Simulation summary

1. Ba2AgAu3Bi4 (P-4m2): r²SCAN+rVV10 volume of the conventional unit cell (10 atoms) 285.7 Å³, volume per atom 28.57 Å³
2. CsCu15Sn16 (P-3m1): r²SCAN+rVV10 volume of the unit cell (Z = 1) 636.2 Å³
3. orthorhombic ZnSb (Pbca): revPBE unit cell volume 414.7 Å³, number of atoms in the cell 16
4. Al3PAs2 (I-4m2): PET-MAD-S 1.6 (machine-learned potential) conventional cell volume 265.3 Å³, number of atoms in the cell 12
5. WMo3S6Se2 (Imm2): rev-vdW-DF2 unit cell volume 445.4 Å³, number of formula units Z 2
6. XeF4 (I4/m): PBEsol+D3(BJ) unit-cell volume (Z = 2) 158.9 Å³
7. Hf2Al (I4/mcm): DFT (r2SCAN) unit cell volume (Z = 4) 243.0 Å³
8. B2 LaZn: PW91 cell volume V (2 atoms) 53.07 Å³
9. Zr3In2S6 (C2/m): DFT (PBEsol) cell volume V (Z = 2) 494.6 Å³
10. K4TeSe2 (R-3m): r²SCAN+rVV10 unit cell volume (hexagonal axes, 21 atoms) 761.2 Å³
11. BaCaMg4As4 (P2/m): DFT (PBEsol) volume of the unit cell 248.6 Å³, number of atoms in the cell 10
12. WMoPt4 (P4/mmm): SevenNet-l3i5 (machine-learned potential) volume of the unit cell (6 atoms) 94.38 Å³